At the HSE06 + SOC level, arsenopyrite-type RuSbTe shows an intrinsic thermopower at 600 K with a scattering rate proportional to the density of states of 802 μV/K and an intrinsic thermopower at 900 K with a scattering rate proportional to the density of states of 498 μV/K.
At the HSE06+BSE level, K3Mg2F7 (space group I4/mmm) shows a lowest direct exciton binding energy of 1.942 eV, an optical gap (lowest bright exciton) of 7.278 eV and a refractive index at λ = 589 nm from the Bethe–Salpeter equation of 1.453.
At the DFT (PBEsol) level, AlCsSe2 (space group #40) shows a lowest zone-centre optic mode frequency (negative when imaginary) of 21.17 cm^-1, an average electronic part of the relative permittivity of 3.724 and a static refractive index n(0) averaged over directions of 1.930.
At the r2SCAN meta-GGA level, AgGa12Mg3 (space group #123) shows a ρ × λ (worst axis) of 10.1 ×10⁻¹⁶ Ω m².
According to mBEEF, CoV3 (space group #223) (remark: doubtful: the average over energy may be far from the value at the Fermi level itself, and can even change the other way) has an electronic density of states near the Fermi level (within about 0.2 eV) of 0.682 states/eV per atom.
According to r2SCAN+rVV10, Ba2IrBiN (space group P4/mmm) has a dNN(Ir–N) of 1.86 Å, a dNN(Ba–N) of 3.06 Å and a dNN(Ba–Bi) of 3.58 Å.
According to r2SCAN meta-GGA, beta-Cu2P2O7 (space group C2/m) has a hole effective mass mh* at 5° from [100] of 2.7 m_e, a hole effective mass at 5° from the normal to the ab plane of 19 m_e and a mh* along b of 25 m_e.
At the HSE06 with spin-orbit coupling, on the junction's k-mesh level, BiGaO3 (space group #54) shows a computed band gap of the junction material with spin-orbit coupling of 2.90 eV.
According to r2SCAN meta-GGA, C15 Co2Hf (space group #227) (remark: without LO-TO splitting) has an ω_max(Γ) of 343 cm^-1.
At the r2SCAN+rVV10 level, Ag2S2Se2SnSr (space group #5) shows a compression modulus of 42 GPa.
According to r2SCAN + SOC, AuS (space group #12) (remark: The undoped crystal's own electrons and holes change the coefficient by 10 μV/K or more up to 10¹⁸ per cm³ at 600 K and up to 10¹⁹ at 900 K, and the second set's often at heavier doping and lower temperature too. Those values, of which some even have their sign reversed, hang on the gap, and on giving electrons and holes the same relaxation time. r2SCAN usually makes a gap too narrow. HSE06 gives these bands a gap of 1.00 eV) has an intrinsic carrier conc. (T = 300 K) of 6.2e+14 cm^-3, an intrinsic carrier conc. (T = 600 K) of 4.5e+17 cm^-3 and an intrinsic carrier conc. (T = 900 K) of 5.4e+18 cm^-3.
According to DFT (PBEsol), CuInGeTe3Se (space group P1) (remark: doubtful) has an electron band mass of 0.34 m_e.